{"formula": "copper mercury aluminum selenide CuHg₂AlSe₄", "sg": "I4̄, no. 82", "xc": "r2SCAN+rVV10", "shortest Cu–Se distance [angstrom]": 2.39, "shortest Al–Se distance [angstrom]": 2.40, "shortest Hg–Se distance [angstrom]": 2.66}
{"formula": "trigonal Er₂O₂Se (011̄1)/monoclinic LaNbO₄ (010) junction", "xc": "r2SCAN+rVV10", "interfacial work of separation [J/m^2]": 1.09, "d_min (film–substrate) [angstrom]": 2.27, "interface dipole potential step ΔV [eV]": 0.34}
{"formula": "SrNb2O6", "sg": "C2/m", "case": "at 300 K", "xc": "r2SCAN", "third-order force as a percentage of the second-order force for classical thermal displacements": 15, "four-phonon share of heat-carrying phonon scattering in per cent": 6, "wave-like tunneling share of κL in percent": 5}
{"formula": "scandium tantalum phosphide ScTaP₂", "sg": "R3̄m, no. 166", "case": "fixed ScZrP₂ cell", "xc": "LDA", "density of states within about 0.2 eV of the Fermi energy [states/eV per atom]": 0.391, "average Fermi velocity [10⁵ m/s]": 5.019}
{"formula": "Ti3O3N2", "sg": "Cmcm", "case": "electrons", "xc": "r2SCAN + spin-orbit coupling", "thermopower S with 1e+18 carriers/cm³ at room temperature [μV/K]": -569, "thermopower S with 1e+19 carriers/cm³ at room temperature [μV/K]": -372, "thermopower S with 1e+20 carriers/cm³ at room temperature [μV/K]": -193, "thermopower S with 1e+21 carriers/cm³ at room temperature [μV/K]": -66}
{"formula": "intermetallic AgAuHg", "sg": "Ama2, no. 40", "xc": "G0W0 from r2SCAN", "hot-electron lifetime at 2 eV (G0W0) [fs]": 18.1, "electron inelastic mean free path λ at 2 eV in the G0W0 approximation [nm]": 22.3, "electron inelastic mean free path λ at 5 eV in the G0W0 approximation [nm]": 4.2, "inelastic lifetime τ of 2 eV holes in the G0W0 approximation [fs]": 13.9, "G0W0 hole inelastic mean free path at 2 eV [nm]": 12.4}
{"formula": "hexagonal WN (101̄0)/cubic TiC (100) junction", "xc": "r2SCAN+rVV10", "interfacial work of separation [J/m^2]": 0.69, "d_min (film–substrate) [angstrom]": 2.57, "Φ(film) − Φ(substrate) [eV]": 0.42}
{"formula": "Co₂CaGeSi", "sg": "I4mm, no. 107", "case": "(103) facet, Co-terminated, with Si beneath and, on the other side, Co-terminated, with Ge beneath", "xc": "r2SCAN", "mean surface energy γ [J/m^2]": 1.47, "tensile surface stress averaged over both faces and all in-plane directions [N/m]": -0.3}
{"formula": "barium strontium uranium oxide Ba₂SrUO₆", "sg": "P2₁/c, no. 14", "xc": "r2SCAN", "bulk elastic modulus [GPa]": 98}
{"formula": "vanadium manganese iron silicide VMnFeSi", "sg": "F4̄3m, no. 216", "xc": "r2SCAN", "orbital-resolved DOS at EF for V 3d (eV⁻¹ per V atom)": 0.080, "orbital-resolved DOS at EF for Mn 3d (eV⁻¹ per Mn atom)": 0.083, "orbital-resolved DOS at EF for Fe 3d (eV⁻¹ per Fe atom)": 0.082, "orbital-resolved DOS at EF for Si 3p (eV⁻¹ per Si atom)": 0.002}
{"formula": "Ba₂SiSe₅", "sg": "Cm, no. 8", "xc": "r2SCAN+rVV10 and r2SCAN", "44 component of the elastic stiffness tensor in Voigt notation [GPa]": 7.3, "55 component of the elastic stiffness tensor in Voigt notation [GPa]": 7.2, "66 component of the elastic stiffness tensor in Voigt notation [GPa]": 13.8, "15 component of the elastic stiffness tensor in Voigt notation [GPa]": 2.3, "25 component of the elastic stiffness tensor in Voigt notation [GPa]": 2.7, "35 component of the elastic stiffness tensor in Voigt notation [GPa]": -7.9}
{"formula": "intermetallic Mg₃PdPt₂In₃", "sg": "P6̄2m, no. 189", "xc": "r2SCAN", "Fermi-level density of states g(EF) in the presence of SOC [per eV per atom]": 0.32}
{"formula": "Zn₃Ge₂Sb₄", "sg": "P4̄3m, no. 215", "xc": "r2SCAN+D4", "net magnetization [μB per atom]": 0.0}
{"formula": "C₅H₅FBrN", "sg": "P2₁/m, no. 11", "case": "P = 3 GPa", "xc": "r2SCAN+D4", "conduction-band effective mass [m_e]": 1.55}
{"formula": "molybdenum tungsten nitride Mo₃WN₂", "sg": "Pmm2, no. 25", "case": "ε_[001] = +1%, uniaxial", "xc": "PBEsol", "lowest zone-center optical phonon frequency (negative if imaginary) [cm^-1]": 133.1}
{"formula": "strontium aluminum oxide Sr₃Al₄O₉", "sg": "P1̄, no. 2", "case": "Al–Sr antisite pair, charge: 0", "xc": "r2SCAN", "energy required to interchange two atoms on nearby lattice sites [eV]": 3.54}
{"formula": "1T-TaS₂", "case": "Ru dopant on a Ta site (Ru_Ta), 25% Ru substitution", "xc": "HSE06", "density of states within about 0.4 eV of the Fermi energy [states/eV per atom]": 0.263}
{"formula": "Sn3HfO8", "sg": "Cmmm", "xc": "r2SCAN", "lowest zone-center optical phonon frequency (negative if imaginary) [cm^-1]": 101.7, "average lattice thermal conductivity at room temperature [W/mK]": 29.12, "average κL at room temperature (isotopically pure) [W/mK]": 29.98}
{"formula": "Mg₂AgGeTe₄", "sg": "I4̄2m, no. 121", "xc": "r2SCAN+rVV10", "per-atom electron population of the occupied Ag(4d) states": 9.9, "silver 4d band centre (filled states only, Fermi level at zero) [eV]": -4.40, "per-atom electron population of the occupied Ge(4s) states": 1.7, "germanium 4s band centre (filled states only, Fermi level at zero) [eV]": -8.51, "per-atom electron population of the occupied Ge(4p) states": 2.2, "per-atom electron population of the occupied Te(5s) states": 1.8}
{"formula": "IrCu3Zn4", "sg": "Pmma", "xc": "r2SCAN", "orbital-resolved DOS at EF for Ir 5d (eV⁻¹ per Ir atom)": 0.68, "orbital-resolved DOS at EF for Cu 3d (eV⁻¹ per Cu atom)": 0.10, "orbital-resolved DOS at EF for Zn 3d (eV⁻¹ per Zn atom)": 0.010}
{"formula": "EuAgP", "sg": "P63/mmc", "case": "Sb substituting for P, 1 in 8", "xc": "HSE06", "density of states within about 0.4 eV of the Fermi energy [states/eV per atom]": 0.038, "near-EF spin polarization [%]": 88.34, "total magnetic moment per cell [μB]": 56, "largest local spin magnetic moment μ_spin [μB]": 6.954}
{"formula": "GdBi2O4I", "sg": "P4/mmm", "case": "at 300 K", "xc": "r2SCAN", "v_median of heat carriers along the axis of smallest κ [km s⁻¹]": 1.5, "median τ of heat-carrying phonons along the direction of lowest κ [ps]": 43}
{"formula": "palladium nickel oxide PdNiO₂", "sg": "R3̄m, no. 166", "case": "(0001) in-plane biaxial strain of +1%, no out-of-plane cell relaxation", "xc": "HSE06", "density of states within about 0.2 eV of the Fermi energy [states/eV per atom]": 0.462, "average Fermi velocity [10⁵ m/s]": 3.797, "energy difference ΔE with respect to the unstrained lattice [meV atom⁻¹]": 2.645, "average in-plane normal stress (+ tensile, − compressive) [GPa]": 3.915}
{"formula": "Ti₄AsTe₅", "sg": "C2/m, no. 12", "xc": "r2SCAN", "lightness (L*)": 66, "CIELAB a*": 5, "yellowness (b*)": -4, "CIELAB chroma": 7}